MgBeGe2P4 (I-4, #82), biaxial ε∥ = -2.4%, (001) plane; r2SCAN; frequency of the lowest Γ-point optical mode (negative values denote imaginary frequencies) 119.9 cm^-1; average high-frequency dielectric constant 9.287; zero-frequency electronic refractive index (directional average) 3.047
TaRh (Pnma, #62); PBEsol; frequency of the lowest Γ-point optical mode (negative values denote imaginary frequencies) 75.90 cm^-1; electron-phonon coupling constant λ 0.373; electron mean free path (EMFP) at 300 K 4.660 nm
CsRbK2OI2 (I4mm, #107); PBEsol; frequency of the lowest Γ-point optical mode (negative values denote imaginary frequencies) 33.45 cm^-1; average high-frequency dielectric constant 3.123; zero-frequency electronic refractive index (directional average) 1.767
K2CuAgHf2Se6 (Amm2); SevenNet-0 (machine-learned potential); frequency of the lowest Γ-point optical mode (negative values denote imaginary frequencies) 27.20 cm^-1
Ba3In2As3P (C2), at 3 GPa; PET-OMat-S (machine-learned potential); frequency of the lowest Γ-point optical mode (negative values denote imaginary frequencies) 43.30 cm^-1
I2Br (C2, #5), +3% uniaxial deformation along [010]; rVV10; frequency of the lowest Γ-point optical mode (negative values denote imaginary frequencies) 27.48 cm^-1
ZrSi2CGe2 (Imm2, #44); r2SCAN; frequency of the lowest Γ-point optical mode (negative values denote imaginary frequencies) 55.42 cm^-1
NaRhSe2 (R3m, #160); PET-OMat-S (machine-learned potential); frequency of the lowest Γ-point optical mode (negative values denote imaginary frequencies) 103.7 cm^-1; mean phonon thermal conductivity κph at a temperature of 300 K 4.257 W/m·K; in-plane (⊥ c) lattice thermal conductivity at 300 K 5.640 W/m·K; c-axis lattice thermal conductivity at 300 K 1.491 W/m·K; mean κ_lat of the monoisotopic crystal at T = 300 K 4.301 W/m·K
Sr2Au3Ga (Pmm2, #25); r2SCAN; frequency of the lowest Γ-point optical mode (negative values denote imaginary frequencies) 50.11 cm^-1
RhPt2Mg3 (P4/mmm, #123); HSE06; frequency of the lowest Γ-point optical mode (negative values denote imaginary frequencies) 85.89 cm^-1
Ru8Ga (I4/mmm, #139), using the Cu8Ga cell parameters; PBEsol; frequency of the lowest Γ-point optical mode (negative values denote imaginary frequencies) 192.3 cm^-1
GeSi2 (Imma, #74); r2SCAN; frequency of the lowest Γ-point optical mode (negative values denote imaginary frequencies) 109.9 cm^-1; mean phonon thermal conductivity κph at a temperature of 300 K 59.07 W/m·K; mean κ_lat of the monoisotopic crystal at T = 300 K 66.82 W/m·K